Calculated properties

At the HSE06 + SOC level, ZnAs2 (P21/c) shows an intrinsic Seebeck coefficient at 600 K of -169 μV/K and an intrinsic Seebeck coefficient at 900 K of -93 μV/K.